Calculated properties

## V2CH (P3m1)
DFT (r2SCAN) results
density: 5.45 g/cm^3
energy above the lowest-energy combination of other phases: -24 meV atom⁻¹
DOS at the Fermi level: 0.45 per eV per atom

## CeAl2Si2 (P-3m1)
DFT (r2SCAN) results
density: 3.91 g/cm^3
energy above the lowest-energy combination of other phases: -2 meV atom⁻¹
cohesive energy of the solid: 4.52 eV/atom
DOS at the Fermi level: 0.48 per eV per atom

## 2H delafossite copper aluminum oxide
DFT (r2SCAN) results
density: 5.14 g/cm^3
energy above the lowest-energy combination of other phases: -27 meV atom⁻¹
cohesive energy of the solid: 5.58 eV/atom
expt.: CuAlO2 (rhombohedral, R-3m): density 5.104 g/cm³ (X-ray)

## Ag2NbO3 (P-3)
DFT (r2SCAN) results
density: 6.85 g/cm^3
energy above the lowest-energy combination of other phases: 45 meV atom⁻¹
cohesive energy of the solid: 5.15 eV/atom
DOS at the Fermi level: 0.04 per eV per atom

## SiPN3 (Pmn21)
DFT (r2SCAN) results
density: 3.01 g/cm^3
energy above the lowest-energy combination of other phases: 61 meV atom⁻¹
cohesive energy of the solid: 5.25 eV/atom

## W5Mn3 (I4/mmm)
DFT-PBEsol results
remark: doubtful
density: 16.28 g/cm^3
⟨dNN⟩: 2.599 angstrom
a-axis lattice constant: 4.284 angstrom
cell length c: 12.05 angstrom
average distance from the W site to its 8 nearest neighbors: 2.624 angstrom

## Ti3Mn5Al (Ama2)
DFT (r2SCAN) results
density: 5.59 g/cm^3
cohesive energy of the solid: 3.93 eV/atom
DOS at the Fermi level: 0.68 per eV per atom

## C16 Zr2Ni (I4/mcm)
DFT (r2SCAN) results
density: 7.29 g/cm^3
energy above the lowest-energy combination of other phases: -1 meV atom⁻¹
cohesive energy of the solid: 5.65 eV/atom
DOS at the Fermi level: 0.94 per eV per atom
expt.: density 7.234 g/cm³ (single crystal, 293 K)

## ScHf3N4 (Cmmm)
DFT (r2SCAN) results
density: 11.48 g/cm^3
energy above the lowest-energy combination of other phases: 8 meV atom⁻¹
cohesive energy of the solid: 7.29 eV/atom
DOS at the Fermi level: 0.27 per eV per atom

## CaMgIn2O5 (Pbam)
DFT (r2SCAN) results
density: 5.72 g/cm^3
cohesive energy of the solid: 4.92 eV/atom

## CsDyIr4Ge4 (P4/mmm)
DFT (r2SCAN) results
density: 10.53 g/cm^3
energy above the lowest-energy combination of other phases: 26 meV atom⁻¹
DOS at the Fermi level: 0.38 per eV per atom

## Fe3Ni2 (I4/mmm)
DFT-PBEsol results
density: 8.741 g/cm^3
⟨dNN⟩: 2.452 angstrom
mean bond length at the Ni site for 8-fold coordination: 2.466 angstrom